With DFT-r2SCAN, we obtain for tetragonal intermetallic Zr2TiPt9 [P4/mmm, no. 123] an energy above hull of 14 meV/atom, a cohesive energy of 6.64 eV/atom, a states at Fermi level of 0.15 per eV per atom, an unenhanced Sommerfeld coefficient of 4.3 mJ/(mol K²), a density of 17.31 g/cm³ and a formation energy with spin-orbit coupling of -1.011 eV/atom. Calculations on rhombohedral intermetallic SrScPt2 [R-3m, no. 166] with DFT-r2SCAN yield an energy above hull of 106 meV/atom, a cohesive energy of 5.30 eV/atom, a states at Fermi level of 0.49 per eV per atom, an unenhanced Sommerfeld coefficient of 4.56 mJ/(mol K²), a density of 9.15 g/cm³ and a formation energy with spin-orbit coupling of -0.956 eV/atom. Calculations on Y2Rh3Si5 [C2/c] with DFT-r2SCAN yield an energy above hull of 0.0 meV/atom, a cohesive energy of 5.82 eV/atom, a states at Fermi level of 0.38 per eV per atom, an unenhanced Sommerfeld coefficient of 9.0 mJ/(mol K²) and a density of 6.40 g/cm³. With r²SCAN+rVV10, we obtain for LaMgSnBi [Pmmm] an energy above hull of 142 meV/atom, a cohesive energy of 3.63 eV/atom, a states at Fermi level of 0.53 per eV per atom, an unenhanced Sommerfeld coefficient of 5.04 mJ/(mol K²), a density of 7.30 g/cm³ and a formation energy with spin-orbit coupling of -0.604 eV/atom. With DFT-r2SCAN, we obtain for orthorhombic intermetallic SrZnGaAl2 [Imm2, no. 44] an energy above hull of 48 meV/atom, a cohesive energy of 3.02 eV/atom, a states at Fermi level of 0.24 per eV per atom, an unenhanced Sommerfeld coefficient of 2.75 mJ/(mol K²) and a density of 4.40 g/cm³. With DFT-r2SCAN, we obtain for orthorhombic intermetallic GdPdSn [Pnma, no. 62] an energy above hull of 0.0 meV/atom, a cohesive energy of 4.73 eV/atom, a states at Fermi level of 0.50 per eV per atom, an unenhanced Sommerfeld coefficient of 3.57 mJ/(mol K²), a density of 9.42 g/cm³ and a formation energy with spin-orbit coupling of -0.938 eV/atom. With DFT-r2SCAN, we obtain for tetragonal intermetallic Sr2Ag5Ga2 [P4/mmm, no. 123] an energy above hull of 120 meV/atom, a cohesive energy of 2.83 eV/atom, a states at Fermi level of 0.41 per eV per atom, an unenhanced Sommerfeld coefficient of 8.73 mJ/(mol K²) and a density of 7.08 g/cm³. Calculations on monoclinic intermetallic Mg3ZnGa4 [C2/m, no. 12] with DFT-r2SCAN yield an energy above hull of 104 meV/atom, a cohesive energy of 2.30 eV/atom, a states at Fermi level of 0.33 per eV per atom, an unenhanced Sommerfeld coefficient of 6.24 mJ/(mol K²) and a density of 4.63 g/cm³. With DFT-r2SCAN, we obtain for monoclinic intermetallic Sr4GaBi [C2/c, no. 15] an energy above hull of 51 meV/atom, a cohesive energy of 2.66 eV/atom, a states at Fermi level of 0.20 per eV per atom, an unenhanced Sommerfeld coefficient of 2.88 mJ/(mol K²), a density of 4.32 g/cm³ and a formation energy with spin-orbit coupling of -0.596 eV/atom. With DFT-r2SCAN, we obtain for tetragonal titanium indium antimonide Ti5InSb2 [I4/mcm, no. 140] an energy above hull of 0.0 meV/atom, a cohesive energy of 4.35 eV/atom, a states at Fermi level of 0.69 per eV per atom, an unenhanced Sommerfeld coefficient of 12.96 mJ/(mol K²), a density of 6.66 g/cm³ and a formation energy with spin-orbit coupling of -0.483 eV/atom. With DFT-r2SCAN, we obtain for orthorhombic intermetallic Zr2TaRu3 [Cmmm, no. 65] an energy above hull of 30 meV/atom, a cohesive energy of 6.96 eV/atom, a states at Fermi level of 0.54 per eV per atom, an unenhanced Sommerfeld coefficient of 7.56 mJ/(mol K²), a density of 11.04 g/cm³ and a formation energy with spin-orbit coupling of -0.596 eV/atom. Calculations on orthorhombic intermetallic CaLaCo2 [Amm2, no. 38] with DFT-r2SCAN yield an energy above hull of 154 meV/atom, a cohesive energy of 3.75 eV/atom, a states at Fermi level of 0.47 per eV per atom, an unenhanced Sommerfeld coefficient of 4.44 mJ/(mol K²) and a density of 5.25 g/cm³. With DFT-r2SCAN, we obtain for cubic rhodium iridium copper germanide RhIrCuGe [F-43m, no. 216] an energy above hull of 33 meV/atom, a cohesive energy of 5.33 eV/atom, a states at Fermi level of 0.31 per eV per atom, an unenhanced Sommerfeld coefficient of 2.96 mJ/(mol K²), a density of 13.58 g/cm³ and a formation energy with spin-orbit coupling of -0.238 eV/atom. Calculations on monoclinic palladium arsenide PdAs4 [P21/c, no. 14] with DFT-r2SCAN yield an energy above hull of 43 meV/atom, a cohesive energy of 3.28 eV/atom, a states at Fermi level of 0.35 per eV per atom, an unenhanced Sommerfeld coefficient of 4.15 mJ/(mol K²) and a density of 6.63 g/cm³. With DFT-r2SCAN, we obtain for BaMg3Si2 [C2/m] an energy above hull of 50 meV/atom, a cohesive energy of 3.05 eV/atom, a states at Fermi level of 0.33 per eV per atom, an unenhanced Sommerfeld coefficient of 4.74 mJ/(mol K²) and a density of 3.06 g/cm³. With DFT-r2SCAN, we obtain for Ti10Ga6C [P-31m] an energy above hull of 0.0 meV/atom, a cohesive energy of 4.80 eV/atom, a states at Fermi level of 0.70 per eV per atom, an unenhanced Sommerfeld coefficient of 28.2 mJ/(mol K²) and a density of 5.71 g/cm³. With r²SCAN+U, we obtain for tetragonal strontium iron ruthenium oxide Sr3Fe2RuO9 [P4/mmm, no. 123] an energy above hull of 37 meV/atom, a states at Fermi level of 0.06 per eV per atom, an unenhanced Sommerfeld coefficient of 2.2 mJ/(mol K²) and a density of 5.74 g/cm³. Calculations on tetragonal intermetallic PdCuAu6 [P4/mmm, no. 123] with DFT-r2SCAN yield an energy above hull of 9 meV/atom, a cohesive energy of 3.62 eV/atom, a states at Fermi level of 0.28 per eV per atom, an unenhanced Sommerfeld coefficient of 5.36 mJ/(mol K²), a density of 17.03 g/cm³ and a formation energy with spin-orbit coupling of -0.066 eV/atom. With DFT-r2SCAN, we obtain for Sr6PtAu2 [Pnnm] an energy above hull of 12 meV/atom, a cohesive energy of 3.22 eV/atom, a states at Fermi level of 0.36 per eV per atom, an unenhanced Sommerfeld coefficient of 7.74 mJ/(mol K²), a density of 5.05 g/cm³ and a formation energy with spin-orbit coupling of -0.609 eV/atom. Calculations on W2CoRh [I4/mmm] with DFT-r2SCAN yield an energy above hull of 140 meV/atom, a cohesive energy of 6.49 eV/atom, a states at Fermi level of 0.51 per eV per atom, an unenhanced Sommerfeld coefficient of 4.80 mJ/(mol K²), a density of 15.84 g/cm³ and a formation energy with spin-orbit coupling of 0.055 eV/atom. With DFT-r2SCAN, we obtain for tetragonal intermetallic Ti4FeRh3 [P4/mmm, no. 123] an energy above hull of 19 meV/atom, a cohesive energy of 5.63 eV/atom, a states at Fermi level of 0.76 per eV per atom, an unenhanced Sommerfeld coefficient of 14.24 mJ/(mol K²) and a density of 8.04 g/cm³. Calculations on orthorhombic intermetallic Sc6Ru5Pt [Immm, no. 71] with DFT-r2SCAN yield an energy above hull of 0.0 meV/atom, a cohesive energy of 5.85 eV/atom, a states at Fermi level of 0.52 per eV per atom, an unenhanced Sommerfeld coefficient of 14.6 mJ/(mol K²), a density of 8.17 g/cm³ and a formation energy with spin-orbit coupling of -0.734 eV/atom. With DFT-r2SCAN, we obtain for Mn3CuAl4 [P4/mmm] an energy above hull of 1 meV/atom, a cohesive energy of 3.80 eV/atom, a states at Fermi level of 0.33 per eV per atom, an unenhanced Sommerfeld coefficient of 6.32 mJ/(mol K²) and a density of 5.13 g/cm³. With DFT-r2SCAN, we obtain for hexagonal intermetallic LaSc5In3 [P-62m, no. 189] an energy above hull of 50 meV/atom, a cohesive energy of 3.91 eV/atom, a states at Fermi level of 0.74 per eV per atom, an unenhanced Sommerfeld coefficient of 15.75 mJ/(mol K²) and a density of 5.33 g/cm³.